Simulation summary

Task: estimate the r²SCAN+U result for NaLaNiRuO₆ (#15) (element: Na).
Answer: average voltage for complete sodium deintercalation 4.24 V